Computed values

crystal & symmetry & theory & result \\
\hline
NbFeTe2 & Pmna & r2SCAN+rVV10 & layer thickness between outermost nuclei 4.68 Å; layer spacing in the crystal 7.40 Å; shortest contact between layers 3.94 Å \\
AuLa3Te2 & C2/m & r2SCAN+rVV10 & formation energy -1.48 eV/atom \\
SrPd4Al8 & C2/m & mBEEF & density of states within about 0.4 eV of the Fermi level 0.274 states/eV per atom \\
WReSe3Te & P3m1 & rVV10 & bulk modulus 45 GPa \\